DFT results

formula & symmetry & method & result \\
\hline
Tl$_2$Ac$_2$ZrSe$_6$ & C2/m, monoclinic & r2SCAN+rVV10 & nearest neighbours (Zr–Se) 2.73 Å; nearest neighbours (Ac–Se) 3.08 Å; nearest neighbours (Tl–Se) 3.21 Å \\
KNi(SeO$_4$)$_2$ & P$\bar{1}$, triclinic & r2SCAN+U & nearest neighbours (Se–O) 1.61 Å; nearest neighbours (Ni–O) 1.89 Å; nearest neighbours (K–O) 2.79 Å \\
MoNiIr & P2$_1$/m, monoclinic & r2SCAN & nearest neighbours (Ni–Ni) 2.58 Å; nearest neighbours (Mo–Ir) 2.59 Å \\
Ta$_3$Te$_2$S$_4$ & P3m1, trigonal & r2SCAN+rVV10 & nearest neighbours (Ta–S) 2.48 Å; nearest neighbours (Ta–Te) 2.78 Å \\
Ba$_2$MgP$_2$ & Cmc2$_1$, orthorhombic & r2SCAN+rVV10 & nearest neighbours (Mg–P) 2.63 Å; nearest neighbours (Ba–P) 3.12 Å \\
La$_2$Ag$_4$ZnGa$_3$ & P$\bar{4}$m2, tetragonal & r2SCAN & nearest neighbours (Ag–Ga) 2.53 Å; nearest neighbours (Ag–Zn) 2.60 Å; nearest neighbours (La–Ga) 3.40 Å \\
Nb2Rh3Pt & Cmmm & r2SCAN & nearest neighbours (Nb–Rh) 2.70 Å; nearest neighbours (Rh–Pt) 2.75 Å \\
AcBeUN3 & P21/m & r2SCAN & nearest neighbours (Be–N) 1.68 Å; nearest neighbours (U–N) 2.22 Å; nearest neighbours (Ac–N) 2.65 Å \\
Rh4GeSi3 & Pm & r2SCAN & nearest neighbours (Rh–Si) 2.40 Å; nearest neighbours (Rh–Ge) 2.47 Å \\
Cs2NaScP2 & Ibam & r2SCAN+rVV10 & nearest neighbours (Sc–P) 2.60 Å; nearest neighbours (Na–P) 2.94 Å; nearest neighbours (Cs–Na) 3.66 Å \\
YScWO$_6$ & P$\bar{3}$1c, trigonal & r2SCAN & nearest neighbours (W–O) 1.92 Å; nearest neighbours (Sc–O) 2.09 Å; nearest neighbours (Y–O) 2.30 Å \\
Li2USnSe4 & P2/m & r2SCAN & nearest neighbours (U–Se) 2.79 Å; nearest neighbours (Li–Se) 2.83 Å; nearest neighbours (Sn–Se) 2.96 Å \\